{"formula": "amorphous As26Ge21Te43Se10", "xc": "r2SCAN with HSE06's shift", "remark": "a learned potential made the glass", "refractive index at 1550 nm": 4.081}
{"formula": "amorphous Se-Ge-Sb (35 at.% Ge and 7 at.% Sb, balance Se)", "xc": "r2SCAN with HSE06's shift", "remark": "a learned potential made the glass", "refractive index at 1550 nm": 3.015}
{"formula": "amorphous Se-Sb-Te-Ge (11 at.% Sb, 10 at.% Te and 6 at.% Ge, balance Se)", "xc": "r2SCAN with HSE06's shift", "remark": "a learned potential made the glass", "refractive index at 1550 nm": 3.070}
{"formula": "amorphous Se-Ge (26 at.% Ge, balance Se)", "xc": "r2SCAN with HSE06's shift", "remark": "a learned potential made the glass", "refractive index at 1550 nm": 2.440}